{"formula": "InSc2Y9N12", "sg": "C2/m", "xc": "DFT-PBE", "unit cell volume [Å³]": 675.2, "number of formula units Z": 2}
{"formula": "CaPdSb", "sg": "P63/mmc", "xc": "DFT-PBEsol", "unit cell volume (Z = 2) [Å³]": 142.1}